First-principles data

Calculations on orthorhombic Fe1 Rh4 Ru1 (space group Pmmm) with r2SCAN meta-GGA yield a cell volume (Z = 1) of 81.06 Å³ and a volume per atom of 13.51 Å³. Calculations on orthorhombic Ge2 Hf3 Ni4 Si2 (space group Immm) with GAM yield a cell volume (22 atoms) of 309.3 Å³. With vdW-DF3-opt2, we obtain for trigonal Br6 Sb1 Tl1 Zn1 (space group P312) a cell volume (9 atoms) of 299.8 Å³. With PET-MAD-S 1.6 (machine-learned potential), we obtain for monoclinic Pd1 Si4 Ti3 (space group Pm) a cell volume (Z = 1) of 118.9 Å³. With r2SCAN+U, we obtain for trigonal Mg2 O3 Ti1 (space group P$\bar{3}$m1) a cell volume of 58.26 Å³, a number of atoms in the cell of 6 and a volume per atom of 9.710 Å³. With r2SCAN meta-GGA, we obtain for tetragonal Ru1 Si4 V11 (space group I$\bar{4}$2m) a cell volume of 407.0 Å³, a number of atoms in the cell of 32 and a volume per atom of 12.72 Å³. Calculations on tetragonal hafnium titanate (space group P4/mmm) with DFT (PBEsol) yield a cell volume (6 atoms) of 59.20 Å³ and a volume per atom of 9.867 Å³. With MACE-MPA-0 (machine-learned potential), we obtain for Pt5Ni2Ge4 (space group P3m1) a cell volume of 172.7 Å³, a number of formula units Z of 1 and a volume per atom of 15.70 Å³.